{"formula": "V4Ru5In", "sg": "P4/mmm", "xc": "r2SCAN meta-GGA", "distance to the convex hull [meV atom⁻¹]": 6, "E_coh per atom [eV/atom]": 5.56, "DOS at the Fermi level [per eV per atom]": 0.85, "unrenormalised electronic heat capacity coefficient [mJ/(mol K²)]": 20.0, "mass density [g cm⁻³]": 9.73}
{"formula": "HfNi₉Al₂", "sg": "P4/mmm, tetragonal", "xc": "r2SCAN meta-GGA", "distance to the convex hull [meV atom⁻¹]": 8, "E_coh per atom [eV/atom]": 5.06, "DOS at the Fermi level [per eV per atom]": 0.59, "unrenormalised electronic heat capacity coefficient [mJ/(mol K²)]": 16.6, "mass density [g cm⁻³]": 9.15, "spin-orbit-corrected formation energy per atom [eV/atom]": -0.443}
{"formula": "ZrTi₅Ru₆", "sg": "Immm, orthorhombic", "xc": "r2SCAN meta-GGA", "distance to the convex hull [meV atom⁻¹]": 27, "E_coh per atom [eV/atom]": 6.37, "DOS at the Fermi level [per eV per atom]": 0.21, "unrenormalised electronic heat capacity coefficient [mJ/(mol K²)]": 5.9, "mass density [g cm⁻³]": 8.69}
{"formula": "BaRh₂Zn₃", "sg": "P6/mmm, hexagonal", "xc": "a learned potential, harmonic, at constant volume, without any electrons' part, on a structure that the potential relaxed and DFT didn't", "harmonic heat capacity at 298 K by a learned potential [J/(mol K)]": 144.0}
{"formula": "K₃I₂Br", "sg": "P3̄m1, trigonal", "xc": "r²SCAN+rVV10", "lattice vibrational entropy at 50 K [J/(mol K)]": 66.0, "lattice vibrational entropy at 100 K [J/(mol K)]": 145.2, "lattice vibrational entropy at 200 K [J/(mol K)]": 241.2, "lattice vibrational entropy at 298 K [J/(mol K)]": 299.4, "lattice vibrational entropy at 600 K [J/(mol K)]": 403.2, "lattice vibrational entropy at 1000 K [J/(mol K)]": 479.4}
{"formula": "VMoMnFeAl", "sg": "R3m", "xc": "r2SCAN meta-GGA", "distance to the convex hull [meV atom⁻¹]": 110, "E_coh per atom [eV/atom]": 4.52, "DOS at the Fermi level [per eV per atom]": 0.27, "unrenormalised electronic heat capacity coefficient [mJ/(mol K²)]": 3.20, "mass density [g cm⁻³]": 6.90}
{"formula": "CsFeScSe₃", "sg": "Cmcm, orthorhombic", "xc": "r²SCAN+rVV10", "distance to the convex hull [meV atom⁻¹]": 27, "E_coh per atom [eV/atom]": 4.39, "DOS at the Fermi level [per eV per atom]": 0.07, "unrenormalised electronic heat capacity coefficient [mJ/(mol K²)]": 1.08, "mass density [g cm⁻³]": 4.77}
{"formula": "Mg₂IrAg", "sg": "P4/mmm, tetragonal", "xc": "r2SCAN meta-GGA", "distance to the convex hull [meV atom⁻¹]": 0.0, "E_coh per atom [eV/atom]": 3.66, "DOS at the Fermi level [per eV per atom]": 0.28, "unrenormalised electronic heat capacity coefficient [mJ/(mol K²)]": 2.64, "mass density [g cm⁻³]": 8.89, "spin-orbit-corrected formation energy per atom [eV/atom]": -0.296}
{"formula": "VPd₂Ag", "sg": "P4/mmm, tetragonal", "xc": "r2SCAN meta-GGA", "min. optical phonon freq. at Γ (imag. as negative) [cm⁻¹]": 94.01, "average linear thermal expansion coefficient at room temperature [ppm/°C]": 13.70, "macroscopic Grüneisen parameter at room temperature": 2.491, "C_p at room temperature [J/(mol K)]": 100.56, "entropy S at T = 298.15 K [J/(mol K)]": 145.40}
{"formula": "BaGe₆N₈", "sg": "Imm2, orthorhombic", "xc": "r2SCAN meta-GGA", "lattice vibrational entropy at 50 K [J/(mol K)]": 21, "lattice vibrational entropy at 100 K [J/(mol K)]": 74, "lattice vibrational entropy at 200 K [J/(mol K)]": 183, "lattice vibrational entropy at 298 K [J/(mol K)]": 276, "lattice vibrational entropy at 600 K [J/(mol K)]": 488, "lattice vibrational entropy at 1000 K [J/(mol K)]": 666}
{"formula": "SrZrPd2", "sg": "P4/mmm", "xc": "PBEsol+DMFT", "linear specific heat coefficient γ [mJ/(mol K²)]": 5.596}
{"formula": "MnNi₁₂Sn₃", "sg": "P4/mmm, tetragonal", "xc": "r2SCAN meta-GGA", "distance to the convex hull [meV atom⁻¹]": 19, "E_coh per atom [eV/atom]": 4.44, "DOS at the Fermi level [per eV per atom]": 0.65, "unrenormalised electronic heat capacity coefficient [mJ/(mol K²)]": 24.5, "mass density [g cm⁻³]": 9.46, "spin-orbit-corrected formation energy per atom [eV/atom]": -0.132}